DFT results

Formula  Method  Shortest nearest-neighbour distance across the interface [angstrom]  Interface dipole [eV]
Co₂FeAl(110)/hexagonal Si₃N₄(10-10) interface  r²SCAN+rVV10  2.01  -0.624